We ran r²SCAN on Sn3AlY4 in Pmm2, #25 and found that its partial DOS of Y 4d states at E_F per eV and Y atom is 0.85, its partial DOS of Al 3p states at E_F per eV and Al atom is 0.32, its partial DOS of Sn 5s states at E_F per eV and Sn atom is 0.006 and its partial DOS of Sn 5p states at E_F per eV and Sn atom is 0.20. We ran r²SCAN on Mn4CrMo in F-43m, #216 and found that its Mn–Mn nearest-neighbor distance is 2.44 angstrom, its first-neighbor distance r(Cr–Mn) is 2.87 angstrom and its first-neighbor distance r(Mo–Mn) is 2.87 angstrom. When AgCl2 in I41/amd, #141 is calculated with rev-vdW-DF2, the net magnetic moment μ is 0.00 μ_B/atom. When a native O interstitial in a-La–O (40 at.% La and 60 at.% O) is calculated with HSE (remark: this method missed its lab check; a learned potential made the glass; only 2 of 4 sites gave a value), the standard deviation over sites of the vertical charge transition level above the VBM, charge -2 to -1 is 0.01 eV. When Mg3Zn4O7 in R3m is calculated with SevenNet-l3i5 (machine-learned potential), the formation energy per atom is -1.94 eV/atom. When La2RuCuZn4 in Amm2 is calculated with GGA-PBEsol, the lowest ω_opt(Γ) (< 0 if imaginary) is 70.11 cm^-1, the electron-phonon coupling strength λ is 0.637 and the average distance an electron travels between collisions at 300 K is 3.039 nm. We ran Eliashberg theory (on r2SCAN's linear response, with PBEsol's spin-orbit correction) on Nb3W in Fm-3m and found that its Sommerfeld constant from r2SCAN with any spin-orbit coupling correction included is 17.49 mJ/(mol K²), its anisotropic Eliashberg T_c (r2SCAN, with any spin-orbit correction) is 5.7 K, its electron-phonon mass enhancement parameter λ is 0.78, its superconducting T_c within the isotropic approximation to Eliashberg theory is 5.5 K, its r2SCAN pairing gap variation over the Fermi surface, with spin-orbit correction if any is 31 % and its defect-free London length λ_L calculated with r2SCAN, including the spin-orbit correction if any is 31 nm. When MgCu2Se2 in R-3m, #166 is calculated with r²SCAN, the V_zz(Cu) is 0.64 ×10²¹ V/m², the EFG asymmetry parameter η at the Cu site is 0.00, the size of the Cu NMR quadrupolar coupling C_Q is 3.39 MHz, the maximum copper nuclear quadrupole resonance (NQR) frequency is 1.69 MHz, the V_zz(Mg) is -0.94 ×10²¹ V/m² and the EFG asymmetry parameter η at the Mg site is 0.00. We ran r2SCAN+rVV10 on a-Si–N (95 at.% Si and 5 at.% N, 2.297 g/cc) (remark: a learned potential made the glass) and found that its harmonic phonon specific heat at 500 K is 0.833 kJ/(kg K) and its harmonic phonon specific heat at 600 K is 0.856 kJ/(kg K). We ran r²SCAN on KRb2AsF6 in Fm-3m, #225 and found that its formation energy per atom is -2.66 eV/atom. When AuLa3N in Pnma, #62 is calculated with r2SCAN+rVV10, the DOS at the Fermi level is 0.56 per eV per atom. We ran r2SCAN with HSE06 band edges on a magnesium/4H-SiC(0001) Schottky contact (remark: this method failed its lab check) and found that its φ_Bn is 1.01 eV and its φ_Bp is 2.13 eV. Experimentally, Mg on SiC (6H) has a Schottky barrier for electrons of 0.33 eV ((000-1) face, n-type, C-face, as-deposited contact). When rock-salt LaAs is calculated with r2SCAN+rVV10, the dω/dP of the highest-frequency phonon is 3.5 cm-1/GPa, the Grüneisen parameter of the highest-frequency mode is 2.00, the minimum of −∂ln ω_i/∂ln V over modes with ω_i ≥ 50 cm-1 is 2.0 and the B_0 is 72 GPa. Experiment gives it a bulk modulus of 92 GPa. When Fm-3m Pt(111) on F-43m CdTe(111)B, fit 3 is calculated with r2SCAN+rVV10 (remark: this method failed a lab check: work of separation), the work of separation is 1.74 J/m2. When Sn substituting for As (9-fold site) in SrRh6As4 in P-6m2 (1 in 12) is calculated with r²SCAN, the unit cell dimension a is 7.280 angstrom, the lattice parameter c is 3.852 angstrom, the mean distance between the dopant and its 9 nearest neighbours is 2.635 angstrom and the relative variation of the volume per atom is 1.496 %. When the bismuth(0001)/bismuth oxychloride (001) interface is calculated with r2SCAN+rVV10 (remark: this method failed a lab check: a work of adhesion's change between two substrates), the work of separation is 0.290 J/m2, the interfacial work of adhesion (bounded above by 2γ of the metal) is 0.289 J/m2 and the wetting angle θ is 94.0 deg. When a Te vacancy in CdHoCsTe3 in Cmcm, #63 (Wyckoff site 8f, x = 0, y = 0.38, z = 0.54) is calculated with r2SCAN+rVV10 with HSE06 band edges (remark: further charges may be stable), the 0–0 transition energy for electron capture starting from charge state +1 is 1.65 eV, the d_FC (electron capture, initial charge state +1) is 0.63 eV, the mean phonon energy of the q → q − 1 electron-capture transition with q = +1 is 12 meV, the lower bound to the Huang-Rhys S factor for electron capture at a centre in charge state +1 is 53.1, the classical barrier for nonradiative electron capture in the +1 charge state is 0.42 eV and the free-to-bound emission peak (radiative electron capture, initial q = +1) is 1.02 eV. We ran r2SCAN+rVV10 on La6AsTe3S2 in C2/m, #12 and found that its barycentre of the filled part of the S 3p band referenced to the Fermi energy is -4.68 eV. When SrBiO5N in Cm, #8 is calculated with r²SCAN, the calculated E_g^dir is 2.60 eV and the calculated E_gap with SO coupling is 2.39 eV. We ran r2SCAN+rVV10 on RbNa2Ag3Sb2 in R-3m and found that its effective mass of electrons is 0.24 m_0. When AgPdMg4La2 in Amm2, #38 is calculated with r²SCAN, the elastic shear modulus is 24.7 GPa, the Young's modulus (Y) is 64.0 GPa, the Poisson's ratio is 0.29, the mass density is 4.98 g cm⁻³, the B is 51.4 GPa and the universal elastic anisotropy index is 1.1. When Sn3InNaCs4 in Cc, #9 is calculated with r²SCAN, the mass density is 4.03 g cm⁻³, the ΔE vs. competing phases is -14 meV atom⁻¹ and the cohesive energy per atom is 2.12 eV/atom. We ran r²SCAN on Al6Pd4Ca in P-6m2, #187 and found that its unscreened plasma frequency is 5.19 eV, its Fermi velocity v_F (rms) is 7.51 ×10⁵ m/s, its ρλ is 14.7 ×10⁻¹⁶ Ω m², its smallest intraband plasma frequency is 4.03 eV, its ω_p,max is 6.96 eV and its product of bulk resistivity and mean free path (ρ_0λ) along the optimal axis is 9.01 ×10⁻¹⁶ Ω m². When CsInCl2 in C2/m is calculated with HSE, the calculated band-gap energy is 3.42 eV.